DFT results

We ran MACE-MPA-0 (machine-learned potential) on orthorhombic CaIn2O4 in Cmcm and found that its volume is 13 Å3/atom.
We ran r2SCAN on Sc5Cu in C2/m and found that its single-crystal elastic constant C44 is 41.0 GPa, its single-crystal elastic constant C55 is 32.9 GPa, its single-crystal elastic constant C66 is 36.4 GPa, its single-crystal elastic constant C15 is -6.4 GPa, its single-crystal elastic constant C25 is -4.2 GPa and its single-crystal elastic constant C35 is 7.7 GPa.
When rhombohedral KScO2 in R-3m is calculated with r2SCAN, the enthalpy of formation is -3.0 eV/atom.
We ran r2SCAN on tetragonal TiVNi in P4/nmm and found that its reflectivity for light of wavelength 450 nm is 53 %, its reflectivity for light of wavelength 550 nm is 54 %, its reflectivity for light of wavelength 633 nm is 55 % and its reflectivity for light of wavelength 650 nm is 55 %.
We ran r2SCAN on monoclinic TiPtCu2 in P21/m and found that its ε″ (interband, 0.5 eV) is 40, its ε″ (interband, 0.75 eV) is 37, its ε″ (interband, 1 eV) is 30, its ε″ (interband, 1.25 eV) is 25, its ε″ (interband, 1.5 eV) is 23 and its ε″ (interband, 2 eV) is 26.
We ran r2SCAN on CaAuF5 in P-1 and found that its computed E_gap is 3.0 eV.
When the (210) surface of K3AuO in Pm-3m (ending in KAu over K2O, from the bulk band edges) is calculated with HSE06, the surface EA is 1.8 eV.
When monoclinic GeSiSe3 in C2/m is calculated with HSE06 + SOC, the thermoelectric power of the undoped crystal at 900 K is -387 μV K⁻¹.
We ran r2SCAN on hexagonal Hf3Zr3ZnSb2 in P-62m and found that its G-modulus is 70.9 GPa, its Young's modulus is 178 GPa, its Poisson ratio is 0.26, its crystallographic density Dx is 9.62 g cm⁻³, its K is 121 GPa and its universal anisotropy is 0.16.
When tetragonal HfZrCuZn in P4mm is calculated with r2SCAN, the Hf 5d projected DOS at the Fermi level (states/eV per Hf atom) is 0.92, the Zr 4d projected DOS at the Fermi level (states/eV per Zr atom) is 1.19, the Cu 3d projected DOS at the Fermi level (states/eV per Cu atom) is 0.20 and the Zn 3d projected DOS at the Fermi level (states/eV per Zn atom) is 0.018.
We ran r2SCAN on LiPtIn2 in Fm-3m and found that its σ_abs/V for a small spherical nanoparticle in water at λ = 400–700 nm is 18 μm²/μm³ and its σ_abs/V for a small spherical nanoparticle in water at λ = 700–1350 nm is 7.8 μm²/μm³.
We ran r2SCAN+U + SOC on rhombohedral MgNiO3 in R-3 and found that its ratio of electrical conductivity to relaxation time at 900 K without doping is 0.00021 ×10¹⁸ per Ω m s.
We ran r2SCAN+rVV10 on a-Si0.41B0.34Na0.25Ox (remark: a learned potential made the glass) and found that its vibrational specific heat (harmonic, T = 500 K) is 1.08 J g⁻¹ K⁻¹ and its vibrational specific heat (harmonic, T = 600 K) is 1.15 J g⁻¹ K⁻¹.
We ran r2SCAN + SOC on triclinic CuScW2O8 in P-1 (remark: The undoped crystal's own electrons and holes change the coefficient by 10 μV/K or more up to 10¹⁹ per cm³ at 900 K, and the second set's often at heavier doping and lower temperature too. Those values, of which some even have their sign reversed, hang on the gap, and on giving electrons and holes the same relaxation time. r2SCAN usually makes a gap too narrow. HSE06 gives these bands a gap of 2.08 eV) and found that its thermoelectric power of the undoped crystal at 600 K is -350 μV K⁻¹ and its thermoelectric power of the undoped crystal at 900 K is -285 μV K⁻¹.
We ran r2SCAN+rVV10 and r2SCAN on hexagonal WSeS in P-6m2 and found that its effective e33 along the optimum direction is 0.00 C m⁻², its longitudinal piezoelectric d constant maximised over direction is 0.0 pC/N, its maximum shear piezoelectric response d_shear is 0.0 pC/N, its magnitude of the piezoelectric charge constant under hydrostatic pressure is 0.0 pC/N, its largest longitudinal open-circuit electric field per unit uniaxial stress is 0.1 mV m/N and its largest electromechanical coupling k_t² is 0.0 %.
When rhombohedral NaLa6OsI12 in R-3 is calculated with r2SCAN+rVV10, the mean on-site interatomic force constant (IFC) for Na is 26 N/m, the mean on-site interatomic force constant (IFC) for La is 104 N/m, the mean on-site interatomic force constant (IFC) for Os is 140 N/m and the mean on-site interatomic force constant (IFC) for I is 44 N/m.
We ran r2SCAN+rVV10 with HSE06 band edges on a missing P atom in monoclinic GeP (4i site at (0.34, 0, 0.95)) (remark: further charges may be stable) and found that its ZPL position for electron capture by a center of charge 0 is 0.83 eV, its reorganisation energy λ for electron capture by a centre of charge 0 is 0.18 eV, its average phonon energy for electron capture in charge state 0 is 26 meV, its lower bound on the Huang–Rhys factor S for electron capture in charge state 0 is 6.9, its classical energy barrier to non-radiative electron capture by the defect in charge state 0 is 0.58 eV and its peak emission energy Eem for electron capture at charge 0 (if radiative) is 0.65 eV.
When monoclinic GdInBr6 in C2 is calculated with HSE06, the computed smallest direct gap is 3.70 eV.
We ran r2SCAN+rVV10 with HSE06 band edges on Pt(111) on BaO-ended BaZrO3(001) (cubic perovskite structure) and found that its Schottky barrier Φn is 2.81 eV.
When trigonal ordered Hg0.125Zn0.875S in P3m1 is calculated with PBEsol, the volume is 20 Å3/atom.
When monoclinic C17H12BrCl4NO2 in P21 is calculated with r2SCAN+rVV10, the hull distance is 304 meV/atom, the E_coh is 4.89 eV/atom and the crystallographic density Dx is 1.80 g cm⁻³.
We ran HSE06 on the (11-20) surface of IrCo2 in P-6m2 (7.8 Å film) (remark: not the ground state) and found that its computed E_gap is 0.0 eV.
We ran r2SCAN shifted to the HSE06 gap on PtGeSe in Pca21 and found that its refractive index at 589 nm for light polarized along a is 5.13, its refractive index along the b axis at 589 nm is 5.41 and its nc(589 nm) is 5.24.
When Zr7Bi2 in P-62m is calculated with r2SCAN, the G-modulus is 37.7 GPa, the Young's modulus is 99.9 GPa, the Poisson ratio is 0.32, the crystallographic density Dx is 8.20 g cm⁻³, the K is 92.5 GPa and the universal anisotropy is 0.78.